First-principles data

| Compound | Symmetry | Theory | Result |
|---|---|---|---|
| K2NbBr2Cl4 | C2/m | r²SCAN+rVV10 | average on-site plus induced spin moment μ_s per Nb 1 μB |
| AlSnIrO6 | P-31c | r²SCAN | average on-site plus induced spin moment μ_s per Ir 1.84 μB |
| Sc2TiCu | P4/mmm | r²SCAN | average on-site plus induced spin moment μ_s per Ti 2.34 μB |
| post-perovskite NaNiF3 | - | r²SCAN+U | average on-site plus induced spin moment μ_s per Ni 2 μB |
| alpha-MnTe | - | r²SCAN | average on-site plus induced spin moment μ_s per Mn 4.75 μB |
| BaBiOsO6 | P312 | r²SCAN | average on-site plus induced spin moment μ_s per Os 0.99 μB |
| Ba3MgRu2O9 | P-3m1 | r²SCAN | average on-site plus induced spin moment μ_s per Ru 2.68 μB |
| MgCr2O4 | Cmcm | r²SCAN | average on-site plus induced spin moment μ_s per Cr 2.91 μB |